Calculated properties

According to r²SCAN, V2MnIr2CuAl2 [No. 115] has a convex hull distance ΔE_hull of 88 meV atom⁻¹, a cohesive energy of 5.27 eV/atom, a DOS(EF) of 0.42 per eV per atom, a bare linear specific-heat coefficient γb of 7.92 mJ/(mol K²), a D_calc of 10.21 g/cm^3 and a ΔEf with SOC of -0.533 eV/atom.
At the r²SCAN level, YScNi [No. 11] shows a convex hull distance ΔE_hull of 27 meV atom⁻¹, a cohesive energy of 4.55 eV/atom, a DOS(EF) of 1.04 per eV per atom, a bare linear specific-heat coefficient γb of 7.35 mJ/(mol K²) and a D_calc of 5.03 g/cm^3.